Simulation summary

Q: What does DFT-r2SCAN give for Al2 Be15 Fe2 (R-3m, No. 166)?
A: The shear modulus is 136 GPa and the Young's modulus is 311 GPa.